Simulation summary

PtAu2Cu4 (Cmmm) was studied in MS1, where its unit-cell volume (Z = 2) equals 193.1 Å³. chalcopyrite AgGaSe2 (I-42d) was studied in rVV10, where its unit-cell volume equals 418.1 Å³, its number of atoms in the cell equals 16 and its volume per atom equals 26.13 Å³. Within PBEsol, As1 P1 Sb2 Sc4 (P2/m) is found to have a unit-cell volume (8 atoms) of 172.6 Å³. Within PBEsol, Ge2 La2 O1 Y2 (I4/mmm) is found to have a unit-cell volume of 329.8 Å³ and a number of formula units Z of 2. Within r2SCAN, Sc2O3 (R-3c) is found to have a unit-cell volume (hexagonal axes) of 353.5 Å³ and a number of atoms in the cell of 30. Within PBEsol, B2 TiPt (Pm-3m) is found to have a unit-cell volume (Z = 1) of 30.95 Å³ and a volume per atom of 15.47 Å³. Within PBEsol, Cd1 Mg2 S2 Se1 (Cmc21) is found to have a unit-cell volume of 583.8 Å³ and a number of formula units Z of 4. Within LDA, Mg1 Ru1 Sb2 (R3m) is found to have a unit-cell volume (hexagonal axes, Z = 3) of 284.3 Å³.